Compound, Space group, Case, Method, Remark, Result
C12H9Ag3As2N2O12, #2, -, r2SCAN+rVV10, -, computed direct band gap 1.06 eV
Ca2Cu15Al2, #166, -, r2SCAN meta-GGA, -, "unscreened plasma frequency 5.20 eV; vF,rms 6.18 ×10⁵ m/s; λ × ρ0 11.8 ×10⁻¹⁶ Ω m²; ħω_p,min 5.02 eV; maximum plasma frequency 5.29 eV; ρλ along the most favorable axis 11.3 ×10⁻¹⁶ Ω m²"
ordered Mg0.5Cd0.5S, #33, -, "the study of doping limits (r2SCAN, against HSE06's band edges)", -, VBM-referenced Fermi energy at the hole-doping limit 0.30 eV; depth of the n-type pinning level below the bottom of the conduction band -0.36 eV
YCoGe, #62, -, r2SCAN meta-GGA, -, bulk modulus 94 GPa
La12Ru6In, #204, -, r2SCAN meta-GGA, -, density 7.20 g/cm3
SrLu2O4, Fd-3m, -, r2SCAN meta-GGA, -, static dielectric constant κ 13.6
Ta6Al7, #166, -3% uniaxial deformation along [11-20], r2SCAN meta-GGA, -, mean atomic volume 15.8 Å³ per atom
YTiIr2Ga, #119, -, r2SCAN meta-GGA, -, EFG tensor eigenvalue Vzz for Y 9.13 ×10²¹ V/m²; (Vxx − Vyy)/Vzz at the Y site 0.00; EFG tensor eigenvalue Vzz for Ti 0.44 ×10²¹ V/m²; (Vxx − Vyy)/Vzz at the Ti site 0.00; magnitude of the Ti quadrupole coupling constant 2.64 MHz; highest Ti NQR frequency 0.566 MHz
TaMoVCrC2, #99, +2% uniaxial deformation along [110], GGA-PBEsol, -, softest optical mode frequency at q = 0 (negative if unstable) 140.0 cm⁻¹
Cr3GeC, #63, -, r2SCAN meta-GGA, -, bulk modulus 140 GPa
ZrTaNbMoS8, #6, 2/2 SL, optPBE-vdW, doubtful: it includes the strain energy of another functional's geometry, E_f -1.19 eV per atom
MnNiPtAl, I-4m2, -, r2SCAN meta-GGA, -, logarithmic volume derivative of the magnetic moment 0.58; modulus of hydrostatic compression 173 GPa
Au10Zn2Bi, #69, -, r2SCAN meta-GGA, -, "unscreened plasma energy of the conduction electrons 5.22 eV; minimum principal-axis bare plasma energy ħω_p,min 4.55 eV; LSPR quality factor −ε′/ε″ (λ = 633 nm) 0.58; total solar absorptance of an opaque surface 30 %; T_lum (film thickness 10 nm) 28 %; hyperbolic bandwidth 0.00 eV"
C10H13NaO9, #2, -, HSE06 hybrid DFT, -, computed direct band gap 6.71 eV; computed fundamental gap including spin–orbit effects 6.69 eV
PrCOB (Ca4PrO(BO3)3), #8, -, HSE06+D3, 4f levels left out, computed direct band gap 6.21 eV
palladium(IV) oxide (PdO2), #186, +1.5% biaxial (0001) strain at constant perpendicular cell length, r2SCAN+rVV10, -, computed Eg (direct) 1.683 eV